## Sr2AgGa (P4/mmm)
DFT (r2SCAN) results
volume of the conventional unit cell (Z = 1): 118.3 Å³
volume per atom: 29.56 Å³

## Ba3SrO8 (barium strontium oxide) (Fmmm)
DFT (r2SCAN) results
cell volume: 836.6 Å³
number of atoms in the cell: 48

## Ti-W-Al-Co compound TiWAl2Co2 (P-4m2)
DFT (PBE) results
cell volume V: 161.3 Å³
number of formula units Z: 2

## CdBiO2I (I4mm)
hybrid DFT (HSE06) results
cell volume V (10 atoms): 209.6 Å³
volume per atom: 20.96 Å³

## ScTiO (scandium titanium oxide) (P4/nmm)
r2SCAN+rVV10 results
unit-cell volume (Z = 2): 78.90 Å³

## Ti-Ga compound Ti2Ga (P6_3/mmc)
rVV10 results
unit cell volume (6 atoms): 97.68 Å³
volume per atom: 16.28 Å³

## Cs2HfF6 (cesium hafnium fluoride) (P-3m1)
DFT (r2SCAN) results
cell volume: 175.9 Å³
number of atoms in the cell: 9

## Zn-Pt-Ga compound Zn2PtGa (F-43m)
DFT (PBE) results
unit-cell volume: 241.0 Å³
number of atoms in the cell: 16
volume per atom: 15.06 Å³